Computed values

Task: estimate the HSE06 + SOC result for mobile holes (h⁺) in Ce(AsO₄)F (space group #62).
Answer: Seebeck coefficient at 600 K (doping 1e+18 per cm³) 721 μV/K, Seebeck coefficient at 600 K (doping 1e+19 per cm³) 523 μV/K, Seebeck coefficient at 600 K (doping 1e+20 per cm³) 327 μV/K and Seebeck coefficient at 600 K (doping 1e+21 per cm³) 148 μV/K

Q: What does HSE06 + SOC give for mobile holes (h⁺) in HgIn₄P₄S (space group #160)?
A: The Seebeck coefficient at 600 K (doping 1e+18 per cm³) is 576 μV/K, the Seebeck coefficient at 600 K (doping 1e+19 per cm³) is 381 μV/K, the Seebeck coefficient at 600 K (doping 1e+20 per cm³) is 204 μV/K and the Seebeck coefficient at 600 K (doping 1e+21 per cm³) is 82 μV/K.

Q: What does HSE06 + SOC give for electrons as charge carriers in CaAgAs (space group #189)?
A: The Seebeck coefficient at 600 K (doping 1e+18 per cm³) is -1 μV/K, the Seebeck coefficient at 600 K (doping 1e+19 per cm³) is -85 μV/K and the Seebeck coefficient at 600 K (doping 1e+20 per cm³) is -41 μV/K.

Q: What does r²SCAN + SOC give for holes in Sr2AgAuO4 (space group C2/m)?
A: The Seebeck coefficient at 600 K (doping 1e+18 per cm³) is 740 μV/K, the Seebeck coefficient at 600 K (doping 1e+19 per cm³) is 542 μV/K, the Seebeck coefficient at 600 K (doping 1e+20 per cm³) is 345 μV/K and the Seebeck coefficient at 600 K (doping 1e+21 per cm³) is 160 μV/K.

Q: What does HSE06 give for mobile holes (h⁺) in TlDySe₂ (space group #166)?
A: The Seebeck coefficient at 600 K (doping 1e+18 per cm³) is 422 μV/K, the Seebeck coefficient at 600 K (doping 1e+19 per cm³) is 231 μV/K and the Seebeck coefficient at 600 K (doping 1e+20 per cm³) is 83 μV/K.

Task: estimate the HSE06 + SOC result for electrons as charge carriers in CaLu₂O₄ (space group #62).
Answer: Seebeck coefficient at 600 K (doping 1e+18 per cm³) -558 μV/K, Seebeck coefficient at 600 K (doping 1e+19 per cm³) -361 μV/K, Seebeck coefficient at 600 K (doping 1e+20 per cm³) -175 μV/K and Seebeck coefficient at 600 K (doping 1e+21 per cm³) -47 μV/K

Q: What does HSE06 + SOC give for electrons as charge carriers in Ga₂GeO₄ (space group #40)?
A: The Seebeck coefficient at 600 K (doping 1e+18 per cm³) is -744 μV/K, the Seebeck coefficient at 600 K (doping 1e+19 per cm³) is -546 μV/K, the Seebeck coefficient at 600 K (doping 1e+20 per cm³) is -351 μV/K and the Seebeck coefficient at 600 K (doping 1e+21 per cm³) is -175 μV/K.

Q: What does HSE06 + SOC give for electrons in KAgF4 (space group I4/mcm) (remark: The electrons are so heavy that they may hop rather than move in bands, which the calculation assumes)?
A: The Seebeck coefficient at 600 K (doping 1e+18 per cm³) is -810 μV/K, the Seebeck coefficient at 600 K (doping 1e+19 per cm³) is -612 μV/K, the Seebeck coefficient at 600 K (doping 1e+20 per cm³) is -414 μV/K and the Seebeck coefficient at 600 K (doping 1e+21 per cm³) is -215 μV/K.

Q: What does HSE06 + SOC give for mobile holes (h⁺) in ordered BeTe₀.₇₅Se₀.₂₅ (space group #115)?
A: The Seebeck coefficient at 600 K (doping 1e+18 per cm³) is 519 μV/K, the Seebeck coefficient at 600 K (doping 1e+19 per cm³) is 327 μV/K, the Seebeck coefficient at 600 K (doping 1e+20 per cm³) is 164 μV/K and the Seebeck coefficient at 600 K (doping 1e+21 per cm³) is 48 μV/K.

Q: What does r²SCAN + SOC give for mobile holes (h⁺) in CsZn₂HP₂O₈ (space group #64) (remark: The holes are so heavy that they may hop rather than move in bands, which the calculation assumes)?
A: The Seebeck coefficient at 600 K (doping 1e+18 per cm³) is 800 μV/K, the Seebeck coefficient at 600 K (doping 1e+19 per cm³) is 602 μV/K, the Seebeck coefficient at 600 K (doping 1e+20 per cm³) is 404 μV/K and the Seebeck coefficient at 600 K (doping 1e+21 per cm³) is 207 μV/K.

Q: What does HSE06 + SOC give for mobile holes (h⁺) in Al₂O₃ (space group #60)?
A: The Seebeck coefficient at 600 K (doping 1e+18 per cm³) is 787 μV/K, the Seebeck coefficient at 600 K (doping 1e+19 per cm³) is 589 μV/K, the Seebeck coefficient at 600 K (doping 1e+20 per cm³) is 394 μV/K and the Seebeck coefficient at 600 K (doping 1e+21 per cm³) is 223 μV/K.

Q: What does HSE06 + SOC give for mobile holes (h⁺) in ZnWO₄ (space group #15)?
A: The Seebeck coefficient at 600 K (doping 1e+18 per cm³) is 726 μV/K, the Seebeck coefficient at 600 K (doping 1e+19 per cm³) is 528 μV/K, the Seebeck coefficient at 600 K (doping 1e+20 per cm³) is 332 μV/K and the Seebeck coefficient at 600 K (doping 1e+21 per cm³) is 151 μV/K.

Task: estimate the r²SCAN + SOC result for mobile holes (h⁺) in SrAg₂Si₂ (space group #139) (remark: The undoped crystal's own electrons and holes change the coefficient by 10 μV/K or more up to 10²⁰ per cm³ at 300 K, up to 10²¹ at 600 K and up to 10²¹ at 900 K, and the second set's often at heavier doping and lower temperature too. Those values hang on the overlap, and on giving electrons and holes the same relaxation time. r2SCAN can close a real gap).
Answer: Seebeck coefficient at 600 K (doping 1e+18 per cm³) 0 μV/K, Seebeck coefficient at 600 K (doping 1e+19 per cm³) 0 μV/K, Seebeck coefficient at 600 K (doping 1e+20 per cm³) 0 μV/K and Seebeck coefficient at 600 K (doping 1e+21 per cm³) 0 μV/K

Task: estimate the r²SCAN + SOC result for mobile holes (h⁺) in HfGeO₄ (space group #141).
Answer: Seebeck coefficient at 600 K (doping 1e+18 per cm³) 812 μV/K, Seebeck coefficient at 600 K (doping 1e+19 per cm³) 613 μV/K, Seebeck coefficient at 600 K (doping 1e+20 per cm³) 416 μV/K and Seebeck coefficient at 600 K (doping 1e+21 per cm³) 226 μV/K

Task: estimate the r²SCAN + SOC result for electrons as charge carriers in Ba₃Si₂As₄ (space group #15) (remark: The undoped crystal's own electrons and holes change the coefficient by 10 μV/K or more up to 10¹⁸ per cm³ at 900 K, and the second set's often at heavier doping and lower temperature too. Those values hang on the gap, and on giving electrons and holes the same relaxation time. r2SCAN usually makes a gap too narrow. HSE06 gives these bands a gap of 1.32 eV).
Answer: Seebeck coefficient at 600 K (doping 1e+18 per cm³) -538 μV/K, Seebeck coefficient at 600 K (doping 1e+19 per cm³) -343 μV/K, Seebeck coefficient at 600 K (doping 1e+20 per cm³) -175 μV/K and Seebeck coefficient at 600 K (doping 1e+21 per cm³) -61 μV/K

Q: What does HSE06 + SOC give for mobile holes (h⁺) in IrAsS₄ (space group #12)?
A: The Seebeck coefficient at 600 K (doping 1e+18 per cm³) is 744 μV/K, the Seebeck coefficient at 600 K (doping 1e+19 per cm³) is 547 μV/K, the Seebeck coefficient at 600 K (doping 1e+20 per cm³) is 353 μV/K and the Seebeck coefficient at 600 K (doping 1e+21 per cm³) is 174 μV/K.

Task: estimate the HSE06 + SOC result for electrons as charge carriers in AgCuIn₂Te₂Se₂ (space group #5).
Answer: Seebeck coefficient at 600 K (doping 1e+18 per cm³) -274 μV/K and Seebeck coefficient at 600 K (doping 1e+19 per cm³) -115 μV/K

Task: estimate the HSE06 + SOC result for mobile holes (h⁺) in HfSnSi₂O₇ (space group #5).
Answer: Seebeck coefficient at 600 K (doping 1e+18 per cm³) 753 μV/K, Seebeck coefficient at 600 K (doping 1e+19 per cm³) 555 μV/K, Seebeck coefficient at 600 K (doping 1e+20 per cm³) 358 μV/K and Seebeck coefficient at 600 K (doping 1e+21 per cm³) 170 μV/K

Q: What does HSE06 + SOC give for mobile holes (h⁺) in half-Heusler TiPdSn?
A: The Seebeck coefficient at 600 K (doping 1e+18 per cm³) is 578 μV/K, the Seebeck coefficient at 600 K (doping 1e+19 per cm³) is 530 μV/K, the Seebeck coefficient at 600 K (doping 1e+20 per cm³) is 335 μV/K and the Seebeck coefficient at 600 K (doping 1e+21 per cm³) is 152 μV/K.

Q: What does r²SCAN + SOC give for mobile holes (h⁺) in ZnBe₃Te₄ (space group #215)?
A: The Seebeck coefficient at 600 K (doping 1e+18 per cm³) is 547 μV/K, the Seebeck coefficient at 600 K (doping 1e+19 per cm³) is 351 μV/K, the Seebeck coefficient at 600 K (doping 1e+20 per cm³) is 169 μV/K and the Seebeck coefficient at 600 K (doping 1e+21 per cm³) is 56 μV/K.

Q: What does r²SCAN + SOC give for mobile holes (h⁺) in rhombohedral perovskite LaAlO₃?
A: The Seebeck coefficient at 600 K (doping 1e+18 per cm³) is 837 μV/K, the Seebeck coefficient at 600 K (doping 1e+19 per cm³) is 639 μV/K, the Seebeck coefficient at 600 K (doping 1e+20 per cm³) is 441 μV/K and the Seebeck coefficient at 600 K (doping 1e+21 per cm³) is 248 μV/K.

Task: estimate the r²SCAN + SOC result for mobile holes (h⁺) in MoTe₄Br (space group #2) (remark: The undoped crystal's own electrons and holes change the coefficient by 10 μV/K or more up to 10¹⁹ per cm³ at 900 K, and the second set's often at heavier doping and lower temperature too. Those values, of which some even have their sign reversed, hang on the gap, and on giving electrons and holes the same relaxation time. r2SCAN usually makes a gap too narrow. HSE06 gives these bands a gap of 1.29 eV).
Answer: Seebeck coefficient at 600 K (doping 1e+18 per cm³) 670 μV/K, Seebeck coefficient at 600 K (doping 1e+19 per cm³) 475 μV/K, Seebeck coefficient at 600 K (doping 1e+20 per cm³) 278 μV/K and Seebeck coefficient at 600 K (doping 1e+21 per cm³) 96 μV/K

Q: What does r²SCAN + SOC give for mobile holes (h⁺) in TmAgSi (space group #189) (remark: The undoped crystal's own electrons and holes change the coefficient by 10 μV/K or more up to 10²¹ per cm³ at 300 K, up to 10²¹ at 600 K and up to 10²¹ at 900 K, and the second set's often at heavier doping and lower temperature too. Those values, of which some even have their sign reversed, hang on the overlap, and on giving electrons and holes the same relaxation time. r2SCAN can close a real gap. In the DFT code and without spin-orbit coupling, HSE06 gives these bands no gap)?
A: The Seebeck coefficient at 600 K (doping 1e+18 per cm³) is -15 μV/K, the Seebeck coefficient at 600 K (doping 1e+19 per cm³) is -14 μV/K, the Seebeck coefficient at 600 K (doping 1e+20 per cm³) is -10 μV/K and the Seebeck coefficient at 600 K (doping 1e+21 per cm³) is 43 μV/K.

Q: What does r²SCAN + SOC give for electrons as charge carriers in CuNbS₃ (space group #62) (remark: The undoped crystal's own electrons and holes change the coefficient by 10 μV/K or more up to 10¹⁹ per cm³ at 600 K and up to 10²⁰ at 900 K, and the second set's often at heavier doping and lower temperature too. Those values, of which some even have their sign reversed, hang on the gap, and on giving electrons and holes the same relaxation time. r2SCAN usually makes a gap too narrow)?
A: The Seebeck coefficient at 600 K (doping 1e+19 per cm³) is -410 μV/K, the Seebeck coefficient at 600 K (doping 1e+20 per cm³) is -317 μV/K and the Seebeck coefficient at 600 K (doping 1e+21 per cm³) is -132 μV/K.

Task: estimate the HSE06 + SOC result for holes in Zr3N4 (space group Fd-3m).
Answer: Seebeck coefficient at 600 K (doping 1e+18 per cm³) 717 μV/K, Seebeck coefficient at 600 K (doping 1e+19 per cm³) 519 μV/K, Seebeck coefficient at 600 K (doping 1e+20 per cm³) 324 μV/K and Seebeck coefficient at 600 K (doping 1e+21 per cm³) 150 μV/K

Q: What does r²SCAN + SOC give for electrons as charge carriers in CuHg₂BSe₄ (space group #82) (remark: The undoped crystal's own electrons and holes change the coefficient by 10 μV/K or more up to 10¹⁸ per cm³ at 300 K, up to 10¹⁸ at 600 K and up to 10¹⁹ at 900 K, and the second set's often at heavier doping and lower temperature too. Those values hang on the gap, and on giving electrons and holes the same relaxation time. r2SCAN usually makes a gap too narrow)?
A: The Seebeck coefficient at 600 K (doping 1e+18 per cm³) is -85 μV/K and the Seebeck coefficient at 600 K (doping 1e+19 per cm³) is -96 μV/K.

Q: What does r²SCAN + SOC give for mobile holes (h⁺) in CaZnSn (space group #194) (remark: The undoped crystal's own electrons and holes change the coefficient by 10 μV/K or more up to 10²⁰ per cm³ at 300 K, up to 10²⁰ at 600 K and up to 10²⁰ at 900 K, and the second set's often at heavier doping and lower temperature too. Those values, of which some even have their sign reversed, hang on the overlap, and on giving electrons and holes the same relaxation time. r2SCAN can close a real gap. HSE06 gives these bands no gap)?
A: The Seebeck coefficient at 600 K (doping 1e+18 per cm³) is -52 μV/K, the Seebeck coefficient at 600 K (doping 1e+19 per cm³) is -51 μV/K, the Seebeck coefficient at 600 K (doping 1e+20 per cm³) is -39 μV/K and the Seebeck coefficient at 600 K (doping 1e+21 per cm³) is 47 μV/K.

Q: What does r²SCAN + SOC give for electrons in NaHF2 (space group R-3m)?
A: The Seebeck coefficient at 600 K (doping 1e+18 per cm³) is -523 μV/K, the Seebeck coefficient at 600 K (doping 1e+19 per cm³) is -327 μV/K and the Seebeck coefficient at 600 K (doping 1e+20 per cm³) is -146 μV/K.

Task: estimate the HSE06 + SOC result for electrons as charge carriers in CaTa₂O₆ (space group #12).
Answer: Seebeck coefficient at 600 K (doping 1e+18 per cm³) -692 μV/K, Seebeck coefficient at 600 K (doping 1e+19 per cm³) -494 μV/K, Seebeck coefficient at 600 K (doping 1e+20 per cm³) -302 μV/K and Seebeck coefficient at 600 K (doping 1e+21 per cm³) -150 μV/K

Task: estimate the HSE06 + SOC result for mobile holes (h⁺) in Ge₂Sb₂Se₅ (space group #164).
Answer: Seebeck coefficient at 600 K (doping 1e+18 per cm³) 420 μV/K, Seebeck coefficient at 600 K (doping 1e+19 per cm³) 294 μV/K and Seebeck coefficient at 600 K (doping 1e+20 per cm³) 184 μV/K

Task: estimate the HSE06 + SOC result for mobile holes (h⁺) in ordered Ba₂SiTe₂.₅Se₁.₅ (space group #1).
Answer: Seebeck coefficient at 600 K (doping 1e+18 per cm³) 550 μV/K, Seebeck coefficient at 600 K (doping 1e+19 per cm³) 355 μV/K, Seebeck coefficient at 600 K (doping 1e+20 per cm³) 178 μV/K and Seebeck coefficient at 600 K (doping 1e+21 per cm³) 48 μV/K

Q: What does r²SCAN + SOC give for electrons in Sn3TeSeS (space group P21/m) (remark: The undoped crystal's own electrons and holes change the coefficient by 10 μV/K or more up to 10¹⁸ per cm³ at 600 K and up to 10¹⁹ at 900 K, and the second set's often at heavier doping and lower temperature too. Those values hang on the gap, and on giving electrons and holes the same relaxation time. r2SCAN usually makes a gap too narrow. HSE06 gives these bands a gap of 0.54 eV)?
A: The Seebeck coefficient at 600 K (doping 1e+18 per cm³) is -268 μV/K, the Seebeck coefficient at 600 K (doping 1e+19 per cm³) is -237 μV/K and the Seebeck coefficient at 600 K (doping 1e+20 per cm³) is -93 μV/K.